First-principles data

Calculations on NaCuNb2S4 in P2/m with r²SCAN yield a ρ of 4.87 g/cm3 and an E_coh of 4.91 eV per atom.

With r²SCAN, we obtain for ScAu4 in P21/m a ρ of 15.50 g/cm3, an E_coh of 4.08 eV per atom and a DOS at the Fermi level of 0.319 per eV per atom.

Calculations on LaZrSn in P4/nmm with GGA-PBE yield a ρ of 6.62 g/cm3, an energy relative to competing phases of 15 meV/atom, an E_coh of 5.09 eV per atom and a DOS at the Fermi level of 1.34 per eV per atom.

With r2SCAN+rVV10, we obtain for KMg(OH)3 in R3 a ρ of 2.50 g/cm3, an energy relative to competing phases of 54 meV/atom and an E_coh of 3.99 eV per atom.

With r²SCAN, we obtain for K3Mg2SbO6 in C2/m a ρ of 4.08 g/cm3, an energy relative to competing phases of 17 meV/atom and an E_coh of 4.26 eV per atom.

When ZrP (α, Fm-3m) is measured, the density is 5.43 g/cm³ (X-ray). Calculations on ZrP (zirconium monophosphide) in P63/mmc with r²SCAN yield a ρ of 5.29 g/cm3, an energy relative to competing phases of 107 meV/atom, an E_coh of 5.99 eV per atom and a DOS at the Fermi level of 0.52 per eV per atom.

With r2SCAN+rVV10, we obtain for RbPt2Br5 in C2/c a ρ of 6.19 g/cm3, an energy relative to competing phases of 145 meV/atom and an E_coh of 3.20 eV per atom.

With r2SCAN+rVV10, we obtain for NaAuTe in Pnma a ρ of 7.02 g/cm3, an energy relative to competing phases of 26 meV/atom and an E_coh of 3.04 eV per atom.

Calculations on Mn2Fe7Pt3Si8 in Pmmm with GGA-PBE yield a ρ of 9.20 g/cm3, an energy relative to competing phases of 59 meV/atom, an E_coh of 5.23 eV per atom and a DOS at the Fermi level of 0.17 per eV per atom.

With r²SCAN, we obtain for orthorhombic scandium(III) molybdate a ρ of 3.06 g/cm3, an energy relative to competing phases of -67 meV/atom and an E_coh of 6.14 eV per atom.

With r²SCAN, we obtain for ZrBi in P63/mmc a ρ of 9.10 g/cm3, an energy relative to competing phases of 45 meV/atom, an E_coh of 4.42 eV per atom and a DOS at the Fermi level of 0.58 per eV per atom.

As measured, ZnS (phase not stated) has a cohesive energy of 615.51 kJ/mol (standard enthalpy of atomisation at 298 K). As measured, ZnS (α, P63mc) has a density of 3.98 g/cm³ (300 K). With r²SCAN, we obtain for 15R-zinc monosulfide a ρ of 4.13 g/cm3, an energy relative to competing phases of -598 meV/atom and an E_coh of 3.19 eV per atom.